First-principles data

crystal  space group  case  functional  remark  result
delafossite GaCuO2  -  Pr-for-Cu substitution, in the growth that favours it most  r2SCAN with HSE06 band edges  further charges may be stable  defect formation energy ΔH$_D$,q (q = +2, E$_F$ = E$_V$) 1.65 eV
TaRuRhPt  Pmmm  -  r2SCAN meta-GGA  -  electron occupation of the 5d subshell per platinum atom 8.7; occupied Pt 5d band center relative to the Fermi level -4.35 eV
BaNi2Ge2  I4/mmm  -  r2SCAN meta-GGA  -  V$_{zz}$(Ba) -9.41 ×10²¹ V/m²; EFG asymmetry (Ba) 0.00; modulus of the barium nuclear quadrupole coupling e²Qq/h 53.7 MHz; highest Ba NQR frequency 26.8 MHz; V$_{zz}$(Ni) 0.83 ×10²¹ V/m²; EFG asymmetry (Ni) 0.00
Ba2Cu3InGe4  P-4m2  -  r2SCAN meta-GGA  -  minimum Cu–Ge interatomic distance 2.54 Å; minimum In–Ge interatomic distance 2.72 Å; minimum Ba–Ge interatomic distance 3.36 Å